Computed values

formula  symmetry  method  remark  result
Cs2O8S2Sr  R-3m  HSE06  -  volume of the conventional unit cell (hexagonal axes) 665.0 Å³; number of formula units Z 3
NbSbTi2  P4/mmm  LDA  -  volume of the conventional unit cell 68.88 Å³; number of formula units Z 1
O3PdSr  P6322  rMS-RPBEl  -  volume of the conventional unit cell (Z = 2) 158.1 Å³
NbZrCN  R3m  HSE06  -  volume of the conventional unit cell (hexagonal axes) 138.4 Å³; number of formula units Z 3
PbRh2SiY2  Imma  PBEsol  -  volume of the conventional unit cell (Z = 4) 492.1 Å³
Cd3Sn  I4/mmm  r2SCAN+rVV10  -  volume of the conventional unit cell 182.2 Å³; number of formula units Z 2; volume per atom 22.78 Å³
As2Ge  C2/m  HSE06  -  volume of the conventional unit cell 115.8 Å³; number of atoms in the cell 6; volume per atom 19.30 Å³
Nb2Hf2GeSi  P4mm  HSE06  -  volume of the conventional unit cell (6 atoms) 106.6 Å³
orthorhombic N2SiZn  Pna21  SevenNet-l3i5 (machine-learned potential)  -  volume of the conventional unit cell (16 atoms) 169.3 Å³
trigonal H6K2Si  -  r²SCAN  -  volume of the conventional unit cell (9 atoms) 110.3 Å³
As2CuNaO6  R3  r²SCAN  -  volume of the conventional unit cell (hexagonal axes, Z = 3) 340.8 Å³
BaCu2Se2SiTe2  P3121  r2SCAN+rVV10  -  volume of the conventional unit cell 640.1 Å³; number of atoms in the cell 24; volume per atom 26.67 Å³
W3MoS7Se  P3m1  PBE+D3(BJ)  -  volume of the conventional unit cell 212.0 Å³; number of atoms in the cell 12
PtSSe  P2/m  r2SCAN+D3(BJ)  -  volume of the conventional unit cell 246.3 Å³; number of atoms in the cell 12
Li3Rh6SiGe2  Immm  LDA  -  volume of the conventional unit cell (24 atoms) 288.1 Å³
CV2  P-3m1  PET-OMAD-S (machine-learned potential)  -  volume of the conventional unit cell (Z = 1) 31.68 Å³
AlN6Sc4Y  P3m1  PBEsol  -  volume of the conventional unit cell 134.2 Å³; number of atoms in the cell 12
Ag2AuF6Li3  C2/m  r2SCAN+D3(BJ)-ATM  -  volume of the conventional unit cell (Z = 2) 281.5 Å³
CuGa2Hf  Cmcm  r²SCAN  -  volume of the conventional unit cell (Z = 4) 250.3 Å³
MgSi3  P21/m  r²SCAN  -  volume of the conventional unit cell (32 atoms) 652.2 Å³; volume per atom 20.38 Å³
GdNb3O9  C2/m  PBE+U  -  volume of the conventional unit cell 633.9 Å³; number of formula units Z 4; volume per atom 12.19 Å³
AgFeZn6  P4/mmm  r²SCAN  -  volume of the conventional unit cell 111.8 Å³; number of atoms in the cell 8
PbSb2O6  P-31m  r²SCAN  -  volume of the conventional unit cell 132.4 Å³; number of atoms in the cell 9
C10H13N3O  P-1  r2SCAN+rVV10  -  volume of the conventional unit cell 461.2 Å³; number of formula units Z 2; volume per atom 8.540 Å³
Sr3Cu4Sb4  Immm  r²SCAN  -  volume of the conventional unit cell (Z = 2) 512.6 Å³; volume per atom 23.30 Å³
InB3N4  P-43m  vdW-DF-cx  -  volume of the conventional unit cell (Z = 1) 64.94 Å³
Co2SrZr  P4/mmm  HSE12s  doubtful  volume of the conventional unit cell 87.64 Å³; number of formula units Z 1; volume per atom 21.91 Å³
AuGaTe2  I-42d  B3LYP  -  volume of the conventional unit cell (16 atoms) 512.3 Å³; volume per atom 32.02 Å³
K2MgO12Os3  R-3m  r²SCAN  -  volume of the conventional unit cell (hexagonal axes, Z = 3) 797.0 Å³
WTaSSe3  C2/m  rev-vdW-DF2  -  volume of the conventional unit cell 495.8 Å³; number of formula units Z 4; volume per atom 20.66 Å³
NaSbZr  P4/nmm  r²SCAN  -  volume of the conventional unit cell 165.7 Å³; number of atoms in the cell 6
C3InV4  P63/mmc  PET-OMAD-S (machine-learned potential)  -  volume of the conventional unit cell (16 atoms) 172.7 Å³; volume per atom 10.79 Å³